{"formula": "P₂Se₇", "sg": "P-1", "xc": "r²SCAN+rVV10", "hydrostatic pressure coefficient of the energy gap [meV/GPa]": -208, "computed derivative of the band gap with respect to ln V [eV]": 2.66, "computed derivative of the smallest direct gap with respect to ln V [eV]": 2.63, "bulk modulus of elasticity [GPa]": 12.8}
{"formula": "Ba4CuSb3O12", "sg": "Im-3m", "xc": "r2SCAN meta-GGA", "avg. on-site spring constant k of Ba [N/m]": 104, "avg. on-site spring constant k of Cu [N/m]": 53, "avg. on-site spring constant k of Sb [N/m]": 494, "avg. on-site spring constant k of O [N/m]": 146}
{"formula": "AgTaS₃ (silver tantalum sulfide)", "sg": "Cmcm", "xc": "r2SCAN meta-GGA", "E_f [eV per atom]": -0.8}
{"formula": "intermetallic Y₂Mg₂Co", "sg": "C2/c", "xc": "r2SCAN meta-GGA", "zz component of the Y electric-field-gradient tensor in its principal axis system [×10²¹ V/m²]": -4.04, "yttrium electric field gradient (EFG) asymmetry parameter": 0.82, "zz component of the Mg electric-field-gradient tensor in its principal axis system [×10²¹ V/m²]": 1.03, "magnesium electric field gradient (EFG) asymmetry parameter": 0.73, "magnitude of the Mg quadrupole coupling constant [MHz]": 4.95, "highest ν_NQR(Mg) [MHz]": 1.37}
{"formula": "LaPbH (lanthanum lead hydride)", "sg": "Cmcm", "xc": "r2SCAN meta-GGA", "volume per atom [Å³ per atom]": 22}
{"formula": "Te2O5", "sg": "P21", "xc": "Boltzmann equation in the hybrid HSE06", "wave-like tunneling fraction of κ_L at 300 K from the Boltzmann transport equation with HSE06 [%]": 3.38, "HSE06 Boltzmann-transport lattice thermal conductivity anisotropy (highest/lowest direction) at 300 K": 3.19, "smallest principal value of the HSE06 BTE lattice thermal conductivity tensor at 300 K [W/m-K]": 2.71, "mean ratio of phonon linewidth to phonon frequency at 300 K from the Boltzmann equation with HSE06 force constants [%]": 1.50, "κ_l,avg (HSE06, T = 300 K) [W/m-K]": 6.08}
{"formula": "KPbCrF₆ (potassium lead chromium fluoride)", "sg": "P-31c", "xc": "r²SCAN+U", "electron effective mass in the ab plane [m_e]": 1.7, "c-axis electron effective mass [m_e]": 1.2}
{"formula": "C₁₆H₁₄CdO₇", "sg": "P-1", "xc": "r²SCAN+rVV10", "electron DOS mass m_de [m_e]": 7.7, "N_C (300 K) [cm⁻³]": 5.3e+20, "energy distance from the lowest conduction band to the next [eV]": 0.02, "valence band DOS mass [m_e]": 13, "effective DOS N_v (T = 300 K) [cm⁻³]": 1.1e+21, "energy offset between the first and second valence bands [eV]": 0.31}
{"formula": "ZrNI/GeBi₂Te₄ vdW heterojunction", "xc": "r²SCAN+rVV10 with HSE06 band edges", "remark": "this method failed a lab check: barrier for holes", "VBO (bottom layer − the top layer) [eV]": 0.0706}
{"formula": "C₁₂H₂F₈N₂S₄", "sg": "P2₁/c", "xc": "r²SCAN+rVV10", "shortest H–N bond length [Å]": 1.02, "shortest C–F bond length [Å]": 1.32, "distance between nearest carbon atoms [Å]": 1.38, "shortest N–S bond length [Å]": 1.68, "shortest C–S bond length [Å]": 1.76}
{"formula": "AgCuZnSiSe₄", "sg": "I-4", "xc": "DFT (PBEsol)", "E_f [eV per atom]": -0.3}
{"formula": "non-crystalline IGZO (In:Ga:Zn = 38:32:30)", "xc": "r²SCAN with HSE06's shift", "remark": "a learned potential made the glass", "n(633 nm)": 2.049}
{"formula": "Zn₃Fe₂Al₄Te₁₂ (zinc iron aluminum telluride)", "sg": "P1", "xc": "r²SCAN+rVV10", "maximum local magnetic moment [μB]": 3.43, "spontaneous magnetization [T]": 0.00, "energy gain of the FM state over the most stable alternative spin configuration [meV per magnetic atom]": -347}
{"formula": "SrZn₂P₂(0001) with a SrPd₅(0001) overlayer", "xc": "r²SCAN+rVV10", "shortest distance across the interface [Å]": 2.34, "interface dipole barrier [eV]": 0.73}
{"formula": "P63cm YInO3(11-20) on P-3m1 ZrS2(0001)", "xc": "r²SCAN+rVV10", "work of interfacial separation [J m⁻²]": 0.58, "shortest distance across the interface [Å]": 1.88, "interface dipole barrier [eV]": -0.34}
{"formula": "La₃SbTe₂", "sg": "Immm", "xc": "r²SCAN+rVV10", "E_f [eV per atom]": -1.8}
{"formula": "alpha-Ge₃N₄", "case": "substitutional C impurity at the N site, Wyckoff position 2a (0, 0, 0.3)", "xc": "r²SCAN with HSE06 band edges", "charge-state transition level (+/0) referenced to the VBM [eV]": 1.69, "donor ionization energy (+/0) [eV]": 2.10, "acceptor ionization energy (0/−) [eV]": 2.27, "charge-state transition level (0/−) under the CBM [eV]": 1.53}
{"formula": "LaSi₂ (lanthanum silicide)", "sg": "P6/mmm", "xc": "r2SCAN meta-GGA", "unscreened plasma frequency [eV]": 6.15, "RMS Fermi velocity [×10⁵ m/s]": 6.79, "figure of merit ρ_0λ [×10⁻¹⁶ Ω m²]": 9.44, "smallest principal plasma frequency [eV]": 4.30, "highest plasma frequency ω_p in any direction [eV]": 6.89, "ρλ product along the best axis [×10⁻¹⁶ Ω m²]": 7.76}
{"formula": "MnPaCl6", "sg": "P-31m", "xc": "r²SCAN+U+rVV10", "electron effective mass in the ab plane [m_e]": 24, "c-axis electron effective mass [m_e]": 2.9}
{"formula": "Ba₃Sr₅Ti₈O₂₄ (barium strontium titanium oxide)", "sg": "P4/mmm", "case": "+1.5% (110) biaxial strain", "xc": "rigid-ion Morse (force field)", "strain energy E_s [meV atom⁻¹]": 5.854, "average in-plane stress (σ_xx + σ_yy)/2 (tensile > 0) [GPa]": 4.947}
{"formula": "Li₆Ca₃MgP₂N₈", "sg": "P1", "xc": "r2SCAN meta-GGA", "bulk elastic modulus [GPa]": 64}
{"formula": "intermetallic ZrTa₇", "sg": "P4/mmm", "xc": "MACE-MPA-0 (machine-learned potential)", "bulk elastic modulus [GPa]": 168}
{"formula": "intermetallic Pt₂ZrAl", "sg": "P6₃/mmc", "xc": "r2SCAN meta-GGA", "volume per atom [Å³ per atom]": 17}
{"formula": "non-crystalline Y₂O₃", "case": "interstitial B atom, mean value for the sites sampled", "xc": "HSE06 hybrid DFT", "remark": "this method missed its lab check; a learned potential made the glass; only 3 of 6 sites gave a value", "vertical CTL (+2 → +3) vs. VBM [eV]": 2.36, "vertical CTL (+2 → +3) depth from the CBM [eV]": 2.82}